Simulation summary

DFT (PBEsol) predicts that CsCl-type thorium monoarsenide has a volume of the unit cell (2 atoms) of 46.77 Å³. GFN1-xTB (tight binding) gives Ga3AlPAs3 (space group Cm) a volume of the unit cell of 368.6 Å³ and a number of atoms in the cell of 16. DFT (r2SCAN) gives K7 La1 O24 Rh1 Ta7 (space group R3m) a volume of the unit cell (hexagonal axes) of 1526 Å³ and a number of formula units Z of 3. DFT (r2SCAN) gives C1 Ge3 Si2 (space group I-4m2) a volume of the unit cell (Z = 2) of 216.2 Å³. r2SCAN+U predicts that Al1 Cr1 O6 Sc1 Ti1 (space group P1) has a volume of the unit cell (Z = 1) of 101.7 Å³. DFT (r2SCAN) gives La1 Lu1 Mg1 O4 (space group Aem2) a volume of the unit cell of 358.9 Å³, a number of formula units Z of 4 and a volume per atom of 12.82 Å³. DFT (r2SCAN) gives Hg7 In1 (space group Fm-3m) a volume of the unit cell (Z = 4) of 855.4 Å³. r2SCAN+rVV10 gives Br1 I5 Tl6 (space group C2/m) a volume of the unit cell (Z = 2) of 981.6 Å³ and a volume per atom of 40.90 Å³. DFT-LDA gives indium(I) bromide (space group Cmcm) a volume of the unit cell (8 atoms) of 232.7 Å³ and a volume per atom of 29.09 Å³. r2SCAN+rVV10+SOC gives 4H-tin diselenide (space group P6<sub>3</sub>mc) a volume of the unit cell (6 atoms) of 157.9 Å³. r2SCAN+rVV10 predicts that chalcopyrite lithium aluminum telluride has a volume of the unit cell of 474.6 Å³, a number of formula units Z of 4 and a volume per atom of 29.66 Å³. PET-OMat-S (machine-learned potential) predicts that Ca1 K2 Se4 Ti1 (space group P1) has a volume of the unit cell of 669.5 Å³ and a number of atoms in the cell of 24. DFT (r2SCAN) gives K3IrO5 (space group P1) a volume of the unit cell of 317.2 Å³ and a number of atoms in the cell of 18. r2SCAN+rVV10 gives In7GaZrSe7 (space group P3m1) a volume of the unit cell (16 atoms) of 456.1 Å³. PET-OMat-S (machine-learned potential) gives Au4 Ba1 Sb1 (space group F-43m) a volume of the unit cell (24 atoms) of 559.0 Å³ and a volume per atom of 23.29 Å³. DFT (PBEsol) gives Ge3 N4 Nb3 O6 (space group Amm2) a volume of the unit cell of 372.9 Å³ and a number of formula units Z of 2.